- CuZnBa2 [P4/mmm, no. 123], lattice fixed to that of Ba2AuCu: PBEsol resistivity times mean free path, ρλ (along c) 10.69 10⁻¹⁶ Ω m²
- ZnPtTi [P-3m1, no. 164]: PBEsol resistivity times mean free path, ρλ (along c) 35.84 10⁻¹⁶ Ω m²